Ba2 Ni3 O2 Sb2 (I4/mmm, tetragonal) was studied in HSE06 (remark: doubtful), where its highest spin moment of any atom equals 0.896 Bohr magnetons.